Computed values

Nb<sub>2</sub>BC [Cmcm] (spin-orbit: if heavy) was studied in isotropic Eliashberg theory in r2SCAN, where its superconducting transition temperature from isotropic Eliashberg theory equals 4.3 K.
delta′-Ti2N [I41/amd] was studied in isotropic Eliashberg theory in r2SCAN, where its superconducting transition temperature from isotropic Eliashberg theory equals 0.0 K.
α-V<sub>3</sub>S was studied in isotropic Eliashberg theory in r2SCAN, where its superconducting transition temperature from isotropic Eliashberg theory equals 4.6 K.
Within isotropic Eliashberg theory in r2SCAN, CuNiLaGe<sub>2</sub> [P4/nmm] is found to have a superconducting transition temperature from isotropic Eliashberg theory of 0.0 K.